First-principles data

Formula  Space group  System  Theory  Remark  Result
m-HfO2  -  pair made of substitutional barium on the hafnium site and substitutional silicon on the hafnium site  DFT-r2SCAN  the host may rearrange around Ba_Hf–Si_Hf(0)  metastable transition level above valence band (0/-1) 1.01 eV
monoclinic ZrO2  -  pair made of substitutional strontium on the zirconium site and substitutional strontium on the zirconium site  DFT-r2SCAN  -  metastable transition level above valence band (-3/-4) 1.00 eV
wurtzite GaN  P6_3mc, hexagonal  pair made of substitutional arsenic on the nitrogen site and substitutional zinc on the gallium site  DFT-HSE06  As_N–Zn_Ga(+3) can rearrange into a lower defect; As_N–Zn_Ga can rearrange into a lower defect  metastable transition level above valence band (+3/+2) 0.22 eV; metastable transition level below conduction band (+3/+2) 2.98 eV